## rhombohedral HgZnTe2 (R3m, no. 160)
MACE-MPA-0+D3(BJ) (machine-learned potential) results
unit cell volume (hexagonal axes): 381.9 Å³
number of formula units Z: 3